Calculated properties

Q: What does r²SCAN give for ThIr₄B₄ in P4₂/n?
A: The volume of the unit cell (Z = 2) is 235.6 Å³ and the volume per atom is 13.09 Å³.

Task: estimate the optPBE-vdW result for RbCdSbBr3Cl3 in P1 (remark: doubtful: it relaxed to a cell whose proportions differ from the given one's by over 8%).
Answer: unit-cell volume 308.0 Å³ and number of formula units Z 1

Task: estimate the r²SCAN result for CaLa₂O₃(CO₃) in P6̄2m.
Answer: volume of the conventional unit cell (30 atoms) 446.1 Å³

Task: estimate the PBEsol result for HfNb5Pd2 in Immm.
Answer: cell volume V (16 atoms) 273.3 Å³

Q: What does PET-OMat-S (machine-learned potential) give for In₃GaN₄ in R3̄m?
A: The cell volume (hexagonal axes) is 293.7 Å³, the number of formula units Z is 3 and the volume per atom is 12.24 Å³.

Q: What does r2SCAN+rVV10 give for Li₄Eu₃GeAs₂ in R3̄m?
A: The volume of the unit cell (hexagonal axes) is 624.3 Å³ and the number of atoms in the cell is 30.

Q: What does r2SCAN+rVV10 give for CoNiB₂ in Pmn2₁?
A: The cell volume V (Z = 2) is 61.62 Å³ and the volume per atom is 7.703 Å³.

Task: estimate the r2SCAN+SOC result for scheelite LaNbO₄.
Answer: unit cell volume (Z = 4) 339.7 Å³